Computed values

| compound | space group | theory | result |
|---|---|---|---|
| Nb3Cu | No. 223 | DFT (PBEsol) | lowest optical phonon at the zone centre (negative if imaginary) 97.76 cm⁻¹; mean linear thermal expansion coefficient at 300 K 8.075 10⁻⁶/K; mean Grüneisen parameter at 300 K 1.758; heat capacity at constant pressure at 300 K 99.92 J/(mol K); entropy at 298.15 K 142.84 J/(mol K) |
| KLiS | No. 129 | PET-OMAD-S (machine-learned potential) | lowest optical phonon at the zone centre (negative if imaginary) 108.8 cm⁻¹; mean linear thermal expansion coefficient at 300 K 30.07 10⁻⁶/K; thermal expansion coefficient across the c axis at 300 K 28.98 10⁻⁶/K; thermal expansion coefficient along the c axis at 300 K 32.24 10⁻⁶/K; mean Grüneisen parameter at 300 K 1.462; heat capacity at constant pressure at 300 K 70.62 J/(mol K) |
| NaNbS2 | No. 194 | PET-OMAD-S (machine-learned potential) | lowest optical phonon at the zone centre (negative if imaginary) 51.45 cm⁻¹; mean linear thermal expansion coefficient at 300 K 12.07 10⁻⁶/K; thermal expansion coefficient across the c axis at 300 K 5.824 10⁻⁶/K; thermal expansion coefficient along the c axis at 300 K 24.58 10⁻⁶/K; mean Grüneisen parameter at 300 K 1.321; heat capacity at constant pressure at 300 K 89.76 J/(mol K) |
| ordered In0.5Al0.5BN2 | No. 6 | DFT (PBEsol) | lowest optical phonon at the zone centre (negative if imaginary) 143.4 cm⁻¹; mean electronic relative permittivity 5.927; mean linear thermal expansion coefficient at 300 K 4.859 10⁻⁶/K; mean Grüneisen parameter at 300 K 1.281; heat capacity at constant pressure at 300 K 58.04 J/(mol K); entropy at 298.15 K 42.08 J/(mol K) |